MnPSe₃ (manganese phosphorus triselenide) [R3̄, no. 148], (011̄2) slab, top layer P, then 2 Se
functional: r²SCAN+rVV10
calculated Eg,surf: 0.60 eV

KNOF2 [Pnma], (100) surface, ending in N over O
functional: r²SCAN
calculated Eg,surf: 3.77 eV

AgB₃O₅ [Pna2₁, no. 33], (010) slab, top layer BO, then O
functional: r²SCAN
calculated Eg,surf: 2.44 eV

GaInAg₂Te₄ [I4̄2m, no. 121], (102) slab, top layer GaInAg2Te4, then GaInAg2Te4
functional: r²SCAN+rVV10
calculated Eg,surf: 0.20 eV

scheelite-type SrMoO4 [I41/a], (101) surface, ending in O over O, Mo and O
functional: r²SCAN
calculated Eg,surf: 3.48 eV

Sm₂SCl₄ [C2/c, no. 15], (311) slab, top layer a half-occupied layer of Cl, then a half-occupied layer of Cl and SCl
functional: r²SCAN
remark: 4f levels left out
calculated Eg,surf: 3.91 eV

Os₂Mg₄LiH₁₃ [P6₃/mmc, no. 194], (0001) slab, top layer MgH₃, then Os
functional: r²SCAN
calculated Eg,surf: 3.74 eV

SrCoAsO₅H [P2₁2₁2₁, no. 19], (010) slab, top layer O, then H and 2 O
functional: r²SCAN+U
calculated Eg,surf: 3.14 eV

CrBaF₅ [P2₁2₁2₁, no. 19], (001) slab, top layer 2 F, then BaF
functional: r²SCAN+U
calculated Eg,surf: 3.84 eV

NpI3 [Cmcm], (041) surface, ending in I over I, I, Np and I
functional: r²SCAN+rVV10
calculated Eg,surf: 1.55 eV

Cs₂GeSe₃ [C2/m, no. 12], (201̄) slab, top layer Cs, then Se
functional: r²SCAN+rVV10
calculated Eg,surf: 2.03 eV

GaLa₃O₆ [Cmc2₁, no. 36], (110) slab, top layer O, then La, O and Ga
functional: r²SCAN
calculated Eg,surf: 3.69 eV

Co₃(BO₃)₂ (cobalt orthoborate) [Pnnm, no. 58], (010) slab, top layer O, then a half-occupied layer of B, 2 O and 3 Co
functional: r²SCAN+U
calculated Eg,surf: 1.41 eV

UH8C14O6 [C2/m], (11-1) surface, ending in H (out of H2C2) over O, H, C, HC2 (out of H2C2) and C
functional: r²SCAN+rVV10
calculated Eg,surf: 1.66 eV

tetragonal barium peroxide [I4/mmm, no. 139], (110) slab, top layer BaO₂, then BaO₂
functional: r²SCAN
calculated Eg,surf: 2.45 eV

MgSr₂TeO₆ [C2/m, no. 12], (311̄) slab, top layer O, then O
functional: r²SCAN
calculated Eg,surf: 2.80 eV

Y3SbO7 [Cmcm], (011) surface, ending in O over 2 O
functional: r²SCAN
calculated Eg,surf: 2.89 eV

ZnCaSrAs₂ [Cmc2₁, no. 36], (100) slab, top layer ZnCaSrAs2, then ZnCaSrAs2
functional: r²SCAN+rVV10
calculated Eg,surf: 1.04 eV

CoCaTe₂O₈ [Cmmm, no. 65], (111) slab, top layer a half-occupied layer of CoO₂, then O
functional: r²SCAN+U
calculated Eg,surf: 0.47 eV

GaSbO4 [Cmmm], (010) surface, ending in O over GaSbO2
functional: r²SCAN
calculated Eg,surf: 1.93 eV